First-principles data

Calculations on triclinic RbSeS4 in P-1 with r2SCAN+rVV10 yield a D_calc of 2.91 g/cm^3, a formation energy with respect to competing phases of 53 meV/atom and a cohesive energy per atom of 3.02 eV/atom. With DFT (PBEsol), we obtain for Na2Au2SnPbO4 in C2 (on the lattice of Ag2Au2SnPbO4) a lowest q = 0 optical phonon frequency ν_opt (minus sign if imaginary) of -59.61 cm⁻¹. With hybrid DFT (HSE06), we obtain for AgGa(SeO4)2 in C2/m a static εr of 10.1. Calculations on an interstitial H atom (H_{i}) in monoclinic Li4Ca2MgSi2N6 in C2/m (defect formation energy minimized over growth conditions) with r2SCAN with HSE06 band edges yield a formation energy E_f of the defect with charge +1 for a Fermi level at the top of the valence band of -0.81 eV and a formation energy E_f of the defect with charge -1 for a Fermi level at the top of the valence band of 5.11 eV.